Simulation summary

| crystal | symmetry | system | functional | remark | result |
|---|---|---|---|---|---|
| Mg2PtAuSb2 | P-4m2, #115 | - | r²SCAN | - | average linear thermal expansion coefficient at 300 K 12.29 ×10⁻⁶ K⁻¹; average Grüneisen parameter at 300 K 1.839; isobaric heat capacity C_p at T = 300 K 146.46 J/(mol K); third-law entropy at 298.15 K 222.78 J/(mol K) |
| SrPd2Ge2 | I4/mmm | - | r²SCAN | - | constant-volume heat capacity at 50 K 52.5 J/(mol K); constant-volume heat capacity at 100 K 94.0 J/(mol K); constant-volume heat capacity at 200 K 115.5 J/(mol K); constant-volume heat capacity at 298 K 120.5 J/(mol K); constant-volume heat capacity at 600 K 123.5 J/(mol K); constant-volume heat capacity at 1000 K 124.5 J/(mol K) |
| La4SnSbTe2 | P2/m, #10 | - | r²SCAN+rVV10 | - | energy above the convex hull 2 meV atom⁻¹; E_coh per atom 5.11 eV/atom; total density of states (TDOS) at E_F 0.30 per eV per atom; Sommerfeld parameter γ from the bare DOS at E_F 5.68 mJ/(mol K²); ρ_calc 6.30 g/cm^3; formation enthalpy with spin-orbit coupling -1.587 eV/atom |
| amorphous Ge8In5Se87 | - | - | r²SCAN+rVV10 | a learned potential made the glass | vibrational entropy at 300 K 5.23 k_B per atom; zero-point energy 25.1 meV atom⁻¹ |
| SrTaTeO6 | P-31c, #163 | - | r²SCAN | - | energy above the convex hull 145 meV atom⁻¹; E_coh per atom 5.57 eV/atom; total density of states (TDOS) at E_F 0.40 per eV per atom; Sommerfeld parameter γ from the bare DOS at E_F 8.46 mJ/(mol K²); ρ_calc 6.10 g/cm^3; formation enthalpy with spin-orbit coupling -2.332 eV/atom |
| MgAg6In2 | P42/mnm, #136 | - | r²SCAN | - | energy above the convex hull 15 meV atom⁻¹; E_coh per atom 2.72 eV/atom; total density of states (TDOS) at E_F 0.27 per eV per atom; Sommerfeld parameter γ from the bare DOS at E_F 5.76 mJ/(mol K²); ρ_calc 9.02 g/cm^3 |
| Ba3PdAl10O20 | C2/m, #12 | - | r²SCAN | - | phonon contribution to the entropy (T = 50 K) 37 J/(mol K); phonon contribution to the entropy (T = 100 K) 129 J/(mol K); phonon contribution to the entropy (T = 200 K) 347 J/(mol K); phonon contribution to the entropy (T = 298 K) 551 J/(mol K); phonon contribution to the entropy (T = 600 K) 1027 J/(mol K); phonon contribution to the entropy (T = 1000 K) 1431 J/(mol K) |
| Ba2SrRuO5 | Immm, #71 | - | PBEsol+DMFT | - | coefficient of the T-linear term in the electronic heat capacity 56.466 mJ/(mol K²) |
| HfTiBS | P63mc, #186 | - | PBEsol+DMFT | - | coefficient of the T-linear term in the electronic heat capacity 4.560 mJ/(mol K²) |
| Co3Al4 | I4/mmm, #139 | under biaxial strain of +1.5% in the (001) plane | PBEsol+DMFT | - | coefficient of the T-linear term in the electronic heat capacity 48.013 mJ/(mol K²) |
| TaNi4Ga | F-43m | - | PBEsol+DMFT | - | coefficient of the T-linear term in the electronic heat capacity 17.892 mJ/(mol K²) |
| ZrVSe4 | P21, #4 | (001) slab, film thickness 13.1 Å | PBEsol+DMFT | - | coefficient of the T-linear term in the electronic heat capacity 20.226 mJ/(mol K²) |
| Sc4Ir2Rh | R-3m, #166 | (0001) slab, film thickness 14.6 Å | PBEsol+DMFT | - | coefficient of the T-linear term in the electronic heat capacity 10.115 mJ/(mol K²) |
| K2Y4Cu4Se9 | C2/m, #12 | - | r²SCAN, harmonic, at constant volume | - | isochoric heat capacity at 298 K from r2SCAN harmonic lattice dynamics 456 J/(mol K) |
| TiPt | R-3m | - | PBEsol+DMFT | - | coefficient of the T-linear term in the electronic heat capacity 7.500 mJ/(mol K²) |
| Zr2MoO6 | P-1, #2 | - | r²SCAN+U | - | constant-volume heat capacity at 50 K 14.4 J/(mol K); constant-volume heat capacity at 100 K 55.8 J/(mol K); constant-volume heat capacity at 200 K 128.7 J/(mol K); constant-volume heat capacity at 298 K 168.3 J/(mol K); constant-volume heat capacity at 600 K 207.0 J/(mol K); constant-volume heat capacity at 1000 K 217.8 J/(mol K) |
| Pd9Ag2Sb | P4/mmm, #123 | - | r²SCAN | - | energy above the convex hull 29 meV atom⁻¹; E_coh per atom 3.92 eV/atom; total density of states (TDOS) at E_F 0.68 per eV per atom; Sommerfeld parameter γ from the bare DOS at E_F 19.3 mJ/(mol K²); ρ_calc 11.42 g/cm^3; formation enthalpy with spin-orbit coupling -0.154 eV/atom |
| Zr2AlSi | Amm2, #38 | element: Zr | a learned potential, harmonic, at constant volume, without any electrons' part, on a structure that the potential relaxed and DFT didn't | - | harmonic heat capacity at 298 K by a learned potential 88.0 J/(mol K) |
| amorphous Si36Ge28Se36 | - | - | r²SCAN+rVV10 | a learned potential made the glass | vibrational entropy at 300 K 3.80 k_B per atom; zero-point energy 40.2 meV atom⁻¹ |
| Ti3Pd4Sn | Pmma, #51 | - | r²SCAN | - | energy above the convex hull 89 meV atom⁻¹; E_coh per atom 4.75 eV/atom; total density of states (TDOS) at E_F 0.82 per eV per atom; Sommerfeld parameter γ from the bare DOS at E_F 15.52 mJ/(mol K²); ρ_calc 8.89 g/cm^3; formation enthalpy with spin-orbit coupling -0.531 eV/atom |
| Tb5Te7 | C2/m, #12 | - | r²SCAN+rVV10, harmonic, at constant volume | - | isochoric heat capacity at 298 K from r2SCAN harmonic lattice dynamics 293 J/(mol K) |
| HfFeAl2 | Pnma, #62 | - | r²SCAN | - | energy above the convex hull 116 meV atom⁻¹; E_coh per atom 4.86 eV/atom; total density of states (TDOS) at E_F 0.42 per eV per atom; Sommerfeld parameter γ from the bare DOS at E_F 3.92 mJ/(mol K²); ρ_calc 7.57 g/cm^3; formation enthalpy with spin-orbit coupling -0.310 eV/atom |
| MnTi(PO4)2 | P21/m, #11 | - | r²SCAN+U | - | phonon contribution to the entropy (T = 50 K) 10 J/(mol K); phonon contribution to the entropy (T = 100 K) 42 J/(mol K); phonon contribution to the entropy (T = 200 K) 119 J/(mol K); phonon contribution to the entropy (T = 298 K) 187 J/(mol K); phonon contribution to the entropy (T = 600 K) 348 J/(mol K); phonon contribution to the entropy (T = 1000 K) 487 J/(mol K) |
| LaNiZn2Ga | P4/mmm, #123 | - | r²SCAN | - | energy above the convex hull 91 meV atom⁻¹; E_coh per atom 3.27 eV/atom; total density of states (TDOS) at E_F 0.25 per eV per atom; Sommerfeld parameter γ from the bare DOS at E_F 3.00 mJ/(mol K²); ρ_calc 6.90 g/cm^3 |